Computed values

Compound & Space group & Functional & Remark & Result \\
\hline
FeSe & Cmme & DFT (LDA) & - & volume of the unit cell (Z = 4) 141.2 Å³ \\
BaSrTi2O6 & R3m & rigid-ion Morse (force field) & doubtful & volume of the unit cell (hexagonal axes, 30 atoms) 373.9 Å³; volume per atom 12.46 Å³ \\
IrNi2Cu2 intermetallic & R-3m & revPBE & - & volume of the unit cell (hexagonal axes, Z = 3) 186.9 Å³ \\
Pd3ZnIn2 & P4/mmm & DFT (r2SCAN) & - & volume of the unit cell 97.62 Å³; number of formula units Z 1 \\
caesium platinide (Cs2Pt) & P63/mmc & DFT (r2SCAN) & - & volume of the unit cell (6 atoms) 228.2 Å³ \\
Ir2FeSi & P4/mmm & DFT (r2SCAN) & - & volume of the unit cell 53.04 Å³; number of atoms in the cell 4; volume per atom 13.26 Å³ \\
ordered SrIn0.5Ga1.5S4 & P222 & hybrid DFT (HSE06) & - & volume of the unit cell 341.7 Å³; number of atoms in the cell 14 \\
barium silver scandium selenide (BaAgScSe3) & Cmcm & DFT (r2SCAN) & - & volume of the unit cell 614.2 Å³; number of formula units Z 4 \\